Simulation summary

C14 Laves phase ZrRu$_{2}$
functional: r²SCAN
Zr 4d electron count per atom (filled states): 2.9
DOS-weighted average of E − E$_{F}$ over occupied Zr 4d states: -2.42 eV
Ru 4d electron count per atom (filled states): 7.2
DOS-weighted average of E − E$_{F}$ over occupied Ru 4d states: -2.92 eV